DFT results

[DFT (r2SCAN)] ScZrFe4 (#216): states at the Fermi level per eV per atom of its element (Sc 3d) = 0.19, states at the Fermi level per eV per atom of its element (Zr 4d) = 0.24, states at the Fermi level per eV per atom of its element (Fe 3d) = 0.30
[HSE06 with spin–orbit coupling] BaBi4O6Br2 (#139), conduction-band electrons: Seebeck coefficient at 300 K (doping 1e+18 per cm³) = -110 μV/K, Seebeck coefficient at 300 K (doping 1e+19 per cm³) = -141 μV/K, Seebeck coefficient at 300 K (doping 1e+20 per cm³) = -51 μV/K
[hybrid DFT (HSE06)] ordered InAs0.5P0.5 (#33): calculated band gap = 0.92 eV
[r²SCAN with spin–orbit coupling] CaBe2As2 (#164), free holes (remark: The undoped crystal's own electrons and holes change the coefficient by 10 μV/K or more up to 10¹⁸ per cm³ at 900 K, and the second set's often at heavier doping and lower temperature too. Those values hang on the gap, and on giving electrons and holes the same relaxation time. r2SCAN usually makes a gap too narrow. HSE06 gives these bands a gap of 1.14 eV): highest power factor over relaxation time (300 K) = 3.8 ×10¹⁰ W/(m K² s), highest power factor over relaxation time (600 K) = 13 ×10¹⁰ W/(m K² s), highest power factor over relaxation time (900 K) = 25 ×10¹⁰ W/(m K² s)
[DFT (r2SCAN)] Ga2AlCrSe6 (#15): quadrupole coupling size (Al) = 5.05 MHz, highest NQR line (Al) = 1.51 MHz, field gradient Vzz (Cr) = 0.73 ×10²¹ V/m², field gradient's asymmetry (Cr) = 0.40, quadrupole coupling size (Cr) = 2.65 MHz, highest NQR line (Cr) = 1.36 MHz
[DFT (r2SCAN)] SrSiN2 (#122): shear modulus = 76.5 GPa, Young's modulus = 195 GPa, Poisson ratio = 0.28, density = 4.54 g/cm³, hydrostatic bulk modulus = 139 GPa, universal anisotropy index = 1.1
[r²SCAN+rVV10] C8H24FeGe4N2S10 (I-4): elastic constant (C11) = 31.9 GPa, elastic constant (C12) = 8.9 GPa, elastic constant (C13) = 15.7 GPa, elastic constant (C33) = 26.9 GPa, elastic constant (C44) = 13.0 GPa, elastic constant (C66) = 8.7 GPa
[DFT (r2SCAN)] Mn2Zn6Ga (#69) (remark: metallic, and in good metals electrons carry most of the heat): bulk over shear modulus = 1.94, longitudinal sound speed = 4.50 km/s, transverse sound speed = 2.49 km/s, mean sound speed = 2.77 km/s, Debye temperature = 341 K, minimum lattice thermal conductivity = 0.90 W/(m K)
[DFT (r2SCAN)] tetragonal Ba2YCu3O6, temperature: 600 K: median free path (heat carriers) = 3.6 nm, median speed (heat carriers) = 2.3 km/s, median lifetime (heat carriers) = 2.1 ps
[HSE06 with spin–orbit coupling] BiCuMo2O8 (#1), free holes: highest power factor over relaxation time (300 K) = 9.8 ×10¹⁰ W/(m K² s), highest power factor over relaxation time (600 K) = 13 ×10¹⁰ W/(m K² s), highest power factor over relaxation time (900 K) = 12 ×10¹⁰ W/(m K² s)
[r²SCAN with HSE06 band edges] orthorhombic magnesium tin nitride, substitutional aluminum on the magnesium site (Al_Mg), chemical potentials set by the host's decomposition products: formation energy with Fermi level in mid gap = -0.10 eV
[DFT (r2SCAN)] K2Zn3O4 (221) surface (#15): surface energy = 0.64 J/m2
[DFT (r2SCAN)] Hf6PdBi2 (#189): interband ε2 (3 eV) = 14, interband ε2 (5 eV) = 11
[r²SCANh] ordered Mg0.125Zn0.875InAlO4 (#42): volume = 11.4 Å³/atom
[DFT (r2SCAN)] Mg4P2O (#139): electron mass (in the ab plane) = 0.38 m_e, electron mass (along c) = 0.29 m_e
[r²SCAN+U] CuBeAlO4 (010) surface (#62) (remark: may be polar): surface energy = 1.69 J/m2